| Compound | Space group | Functional | Result |
|---|---|---|---|
| Ba2CdAs2 | Ibam | HSE06 hybrid DFT | unit cell volume 655.5 Å³; number of atoms in the cell 20; volume per atom 32.77 Å³ |
| WBi | P-3m1 | r²SCAN+rVV10 | conventional cell volume 2032 Å³; number of atoms in the cell 80 |
| CaSrSn$_2$O$_6$ | P4/mmm | DFT (PBEsol) | volume of the conventional unit cell 132.6 Å³; number of formula units Z 1 |
| Y$_2$MgO$_4$ | Fd-3m | r2SCAN meta-GGA | unit cell volume (Z = 8) 802.5 Å³ |
| Sr$_2$ZrO$_2$S$_2$ | I4/mmm | DFT (PBEsol) | unit cell volume (14 atoms) 264.6 Å³ |
| L21 CrCo$_2$Al | - | DFT (PBEsol) | volume of the conventional unit cell (Z = 4) 179.3 Å³ |
| Cd$_3$STe$_2$ | I4/mmm | r2SCAN meta-GGA | cell volume V (Z = 2) 312.0 Å³; volume per atom 26.00 Å³ |
| LuScNb$_2$O$_8$ | P2 | DFT (PBEsol) | unit-cell volume 142.5 Å³; number of formula units Z 1 |